Crystal & Symmetry & Functional & Result \\
\hline
CeRh & Cmcm, No. 63 & r²SCAN & number of electrons in occupied 5d states per Ce atom 2.4; band center ε_5d − E$_F$ of occupied Ce states -2.40 eV; number of electrons in occupied 4f states per Ce atom 1.0; band center ε_4f − E$_F$ of occupied Ce states -1.11 eV; number of electrons in occupied 4d states per Rh atom 8.2; band center ε_4d − E$_F$ of occupied Rh states -2.84 eV \\
Hf$_4$Al$_3$ & P6/mmm, No. 191 & r²SCAN & number of electrons in occupied 5d states per Hf atom 3.0; band center ε_5d − E$_F$ of occupied Hf states -1.62 eV; number of electrons in occupied 3p states per Al atom 2.4; band center ε_3p − E$_F$ of occupied Al states -3.16 eV \\
Ca$_4$PtBi & C2/c, No. 15 & r²SCAN & number of electrons in occupied 5d states per Pt atom 9.5; band center ε_5d − E$_F$ of occupied Pt states -3.22 eV; number of electrons in occupied 6s states per Bi atom 1.9; band center ε_6s − E$_F$ of occupied Bi states -11.07 eV; number of electrons in occupied 6p states per Bi atom 4.9; band center ε_6p − E$_F$ of occupied Bi states -2.54 eV \\
LaMg$_2$In$_3$ & P6$_3$/mmc, No. 194 & r²SCAN & number of electrons in occupied 5p states per In atom 2.4; band center ε_5p − E$_F$ of occupied In states -2.38 eV \\
C$_{14}$H$_{13}$N$_3$O$_7$Zn & P$\bar{1}$, No. 2 & r2SCAN+rVV10 & number of electrons in occupied 2p states per N atom 3.0; band center ε_2p − E$_{VBM}$ of occupied N states -5.29 eV; number of electrons in occupied 1s states per H atom 0.6; band center ε_1s − E$_{VBM}$ of occupied H states -6.20 eV; number of electrons in occupied 3d states per Zn atom 10; band center ε_3d − E$_{VBM}$ of occupied Zn states -4.52 eV \\
NaSi$_2$N$_3$ & Cmc2$_1$, No. 36 & r²SCAN & number of electrons in occupied 3p states per Si atom 1.2; band center ε_3p − E$_{VBM}$ of occupied Si states -5.07 eV; number of electrons in occupied 2p states per N atom 4.6; band center ε_2p − E$_{VBM}$ of occupied N states -3.45 eV \\
Rb$_3$DyHo$_2$O$_6$ & C2/m, No. 12 & r²SCAN & number of electrons in occupied 4p states per Rb atom 5.9; band center ε_4p − E$_{VBM}$ of occupied Rb states -10.00 eV; number of electrons in occupied 5d states per Dy atom 1.3; band center ε_5d − E$_{VBM}$ of occupied Dy states -1.63 eV; number of electrons in occupied 5d states per Ho atom 1.3; band center ε_5d − E$_{VBM}$ of occupied Ho states -1.62 eV \\
LaPt$_2$Sb$_2$ & P2$_1$/m, No. 11 & r²SCAN & number of electrons in occupied 5d states per La atom 2.1; band center ε_5d − E$_F$ of occupied La states -2.74 eV; number of electrons in occupied 4f states per La atom 0.2; band center ε_4f − E$_F$ of occupied La states -1.81 eV; number of electrons in occupied 5d states per Pt atom 9.1; band center ε_5d − E$_F$ of occupied Pt states -3.75 eV \\
La$_4$FeSn$_8$ & Pmm2, No. 25 & r²SCAN & number of electrons in occupied 5s states per Sn atom 1.4; band center ε_5s − E$_F$ of occupied Sn states -7.07 eV; number of electrons in occupied 5p states per Sn atom 2.6; band center ε_5p − E$_F$ of occupied Sn states -2.13 eV \\
RbKRu2S4 & C2 & r2SCAN+rVV10 & number of electrons in occupied 4p states per Rb atom 6.0; band center ε_4p − E$_{VBM}$ of occupied Rb states -11.37 eV; number of electrons in occupied 3p states per K atom 6.0; band center ε_3p − E$_{VBM}$ of occupied K states -14.49 eV; number of electrons in occupied 4d states per Ru atom 6.9; band center ε_4d − E$_{VBM}$ of occupied Ru states -3.42 eV \\
BaZnMn$_2$F$_8$ & P2/m, No. 10 & r2SCAN+U & number of electrons in occupied 2p states per F atom 5.8; band center ε_2p − E$_{VBM}$ of occupied F states -3.83 eV \\
La$_2$CuGa$_{10}$ & I4/mmm, No. 139 & r²SCAN & number of electrons in occupied 4s states per Ga atom 1.0; band center ε_4s − E$_F$ of occupied Ga states -7.02 eV; number of electrons in occupied 4p states per Ga atom 2.1; band center ε_4p − E$_F$ of occupied Ga states -3.86 eV \\
Pt$_2$As & P6$_3$/mmc, No. 194 & r²SCAN & number of electrons in occupied 5d states per Pt atom 8.8; band center ε_5d − E$_F$ of occupied Pt states -3.22 eV; number of electrons in occupied 4s states per As atom 1.7; band center ε_4s − E$_F$ of occupied As states -11.89 eV; number of electrons in occupied 4p states per As atom 3.3; band center ε_4p − E$_F$ of occupied As states -4.89 eV \\
Nb2PtS6 & C2/m & r2SCAN+rVV10 & number of electrons in occupied 5d states per Pt atom 8.5; band center ε_5d − E$_F$ of occupied Pt states -3.58 eV; number of electrons in occupied 4d states per Nb atom 3.9; number of electrons in occupied 3p states per S atom 4.4; band center ε_3p − E$_F$ of occupied S states -3.40 eV \\
C$_2$H$_8$NCl & P2$_1$/m, No. 11 & r2SCAN+rVV10 & number of electrons in occupied 2p states per C atom 3.1; band center ε_2p − E$_{VBM}$ of occupied C states -4.00 eV; number of electrons in occupied 1s states per H atom 0.6; band center ε_1s − E$_{VBM}$ of occupied H states -4.99 eV; number of electrons in occupied 2p states per N atom 3.9; band center ε_2p − E$_{VBM}$ of occupied N states -6.90 eV \\
KMnTc$_2$O$_8$ & P$\bar{3}$m1, No. 164 & r²SCAN & number of electrons in occupied 2p states per O atom 4.8; band center ε_2p − E$_F$ of occupied O states -5.37 eV \\
C$_{14}$H$_{20}$N$_2$O$_{10}$ & P$\bar{1}$, No. 2 & r2SCAN+rVV10 & number of electrons in occupied 2p states per C atom 2.5; band center ε_2p − E$_{VBM}$ of occupied C states -6.54 eV; number of electrons in occupied 1s states per H atom 0.5; band center ε_1s − E$_{VBM}$ of occupied H states -7.38 eV; number of electrons in occupied 2p states per O atom 4.7; band center ε_2p − E$_{VBM}$ of occupied O states -5.52 eV \\
LaPd$_2$BiAs & P4/nmm, No. 129 & r²SCAN & number of electrons in occupied 6s states per Bi atom 1.6; band center ε_6s − E$_F$ of occupied Bi states -11.55 eV; number of electrons in occupied 6p states per Bi atom 3.4; band center ε_6p − E$_F$ of occupied Bi states -3.25 eV; number of electrons in occupied 4s states per As atom 1.6; band center ε_4s − E$_F$ of occupied As states -11.40 eV \\
Cs$_2$Pt(CN)$_4$ & Imma, No. 74 & r²SCAN & number of electrons in occupied 2p states per N atom 3.7; band center ε_2p − E$_{VBM}$ of occupied N states -2.54 eV \\
Ti4N & Cmmm & r²SCAN & number of electrons in occupied 3d states per Ti atom 2.8; band center ε_3d − E$_F$ of occupied Ti states -1.31 eV; number of electrons in occupied 2p states per N atom 4.2; band center ε_2p − E$_F$ of occupied N states -5.27 eV \\
Sc$_2$HfZr & Pmm2, No. 25 & r²SCAN & number of electrons in occupied 3d states per Sc atom 1.8; band center ε_3d − E$_F$ of occupied Sc states -1.07 eV; number of electrons in occupied 5d states per Hf atom 3.1; band center ε_5d − E$_F$ of occupied Hf states -1.31 eV; number of electrons in occupied 4d states per Zr atom 3.2; band center ε_4d − E$_F$ of occupied Zr states -1.30 eV \\
Zn$_2$TiON$_2$ & Cmc2$_1$, No. 36 & r²SCAN & number of electrons in occupied 2p states per N atom 4.6; band center ε_2p − E$_{VBM}$ of occupied N states -2.50 eV \\
LaRhAl & Pnma, No. 62 & r²SCAN & number of electrons in occupied 3p states per Al atom 1.9; band center ε_3p − E$_F$ of occupied Al states -2.61 eV \\
AgNiPd$_2$O$_6$ & C2/m, No. 12 & r2SCAN+U & number of electrons in occupied 4d states per Ag atom 9.8; band center ε_4d − E$_F$ of occupied Ag states -1.96 eV; number of electrons in occupied 3d states per Ni atom 8.1; band center ε_3d − E$_F$ of occupied Ni states -3.96 eV; number of electrons in occupied 4d states per Pd atom 7.9; band center ε_4d − E$_F$ of occupied Pd states -4.37 eV \\